Computed values

formula; symmetry; method; plasma energy [eV]; root mean square (RMS) electron velocity on the Fermi surface [×10⁵ m/s]; electrical resistivity times electron MFP [×10⁻¹⁶ Ω m²]; ω_p,min [eV]; maximum plasma energy ħω_p [eV]; best-axis ρλ [×10⁻¹⁶ Ω m²]
Sn4Co3; R-3m, rhombohedral; DFT-r2SCAN; 4.04; 5.41; 17.4; 1.01; 4.89; 11.9